(0001)-oriented hexagonal barium aluminate surface (P6₃), 3 Al termination above AlO₃, from the bulk band edges
functional: r2SCAN
surface ionization potential (IP): 6.56 eV